First-principles data

| Compound | Symmetry | System | Method | Remark | (2+/+) thermodynamic transition level above the valence band edge [eV] | (2+/+) thermodynamic transition level below the conduction band edge [eV] | (+/0) thermodynamic transition level above the valence band edge [eV] | (+/0) thermodynamic transition level below the conduction band edge [eV] | (0/2-) thermodynamic transition level above the valence band edge [eV] | (0/2-) thermodynamic transition level below the conduction band edge [eV] |
|---|---|---|---|---|---|---|---|---|---|---|
| Nb$_2$Se$_9$ | P$\bar{1}$, #2 | vacant Se site (VSe), Wyckoff 2i, at 0.23 0.43 0.09 in direct coordinates | DD-RSH-CAM | further charges may be stable; From another starting structure this defect rearranged the whole cell, so a lower form exists, its energies are upper limits, and its levels may be wrong | 0.04 | 1.61 | 0.53 | 1.12 | 1.32 | 0.33 |